[r²SCAN] Fe3P [I-4]: unit cell volume (Z = 8) = 363.5 Å³
[r²SCAN] ZnSnCl6 [R-3]: unit cell volume (hexagonal axes) = 554.3 Å³, number of atoms in the cell = 24
[HSE06] K5Ag4TbCu4F32 [P4]: unit cell volume (46 atoms) = 749.8 Å³
[r²SCAN] Mg5PtIn [P4/mmm]: unit cell volume (Z = 1) = 146.7 Å³
[r2SCAN-L] Pt7Sn [Fm-3m]: unit cell volume (32 atoms) = 518.6 Å³
[LDA] TlI [F-43m]: unit cell volume (Z = 4) = 430.4 Å³
[r²SCAN] Zr3VIn2C2 [P3m1]: unit cell volume (Z = 1) = 137.9 Å³
[r2SCAN+U] LiWF5 [C2/c]: unit cell volume (28 atoms) = 392.8 Å³
[HSE06] La2PtO2 [I4/mmm]: unit cell volume (10 atoms) = 202.0 Å³
[MACE-MPA-0 (machine-learned potential)] Pb2HfTiO6 [Imm2]: unit cell volume (20 atoms) = 275.5 Å³
[GGA-PBEsol] MgSc2Hf [R-3m]: unit cell volume (hexagonal axes, 12 atoms) = 272.7 Å³
[HSEsol] LiInS2 [P3m1]: unit cell volume (Z = 1) = 79.48 Å³
[GGA-PBE] L12 CoPd3: unit cell volume = 57.66 Å³, number of atoms in the cell = 4
[HSE06] Cs2MgPbSeS3 [Cm]: unit cell volume = 512.2 Å³, number of formula units Z = 2
[GGA-PBE] Ga3AlN3P [P3m1]: unit cell volume = 109.3 Å³, number of atoms in the cell = 8, volume per atom = 13.66 Å³
[r2SCAN+rVV10] MoPo2Se2 [P-6m2]: unit cell volume = 134.1 Å³, number of formula units Z = 1, volume per atom = 26.83 Å³
[r²SCAN] SrBr2 [C2/m]: unit cell volume = 660.2 Å³, number of atoms in the cell = 18
[GGA-PBE] MnPtF6 [R-3]: unit cell volume (hexagonal axes, 24 atoms) = 351.6 Å³
[r2SCAN+rVV10] CaZn2Bi2 [P-3m1]: unit cell volume = 134.5 Å³, number of atoms in the cell = 5
[SevenNet-0 (machine-learned potential)] RuCoNi [Cm]: unit cell volume = 143.5 Å³, number of atoms in the cell = 12
[SG4] Cr5Cu [Cmmm]: unit cell volume (Z = 2) = 135.1 Å³
[HSE06+D3] Hf2SnSe5Te [Cm]: unit cell volume (18 atoms) = 492.1 Å³
[r²SCAN] In4As3Bi [P-43m]: unit cell volume = 246.6 Å³, number of atoms in the cell = 8, volume per atom = 30.83 Å³
[SevenNet-0 (machine-learned potential)] PdCo [P-3m1] (remark: not the ground state): unit cell volume = 54.31 Å³, number of formula units Z = 2
[GGA-PBEsol] Mg4VSbAs6 [Cm]: unit cell volume = 624.7 Å³, number of formula units Z = 2
[r²SCAN] Sr6AlGaO2 [Fm-3m]: unit cell volume = 1089 Å³, number of atoms in the cell = 40
[EAM (force field)] Co3Cu [Imm2]: unit cell volume = 90.27 Å³, number of formula units Z = 2
[HSE06] Ga3Al2N2P3 [R3m]: unit cell volume (hexagonal axes) = 497.0 Å³, number of formula units Z = 3
[LDA] HfTi3CN3 [Pm-3m]: unit cell volume = 78.76 Å³, number of formula units Z = 1, volume per atom = 9.846 Å³
[PET-MAD-S 1.6 (machine-learned potential)] Mo2GaC MAX phase: unit cell volume (Z = 2) = 106.3 Å³
[PBE0] Ba2MgTe2F2 [P-4m2]: unit cell volume (7 atoms) = 198.2 Å³
[HSE06] Sn3WO6 [R-3]: unit cell volume (hexagonal axes) = 898.8 Å³, number of formula units Z = 6